Simulation summary

compound, symmetry, theory, nearest neighbours (Ag–Al) [Å], nearest neighbours (In–Al) [Å], nearest neighbours (Ba–Al) [Å]
Al4InAg3Ba2, P-4m2, r²SCAN, 2.69, 2.79, 3.52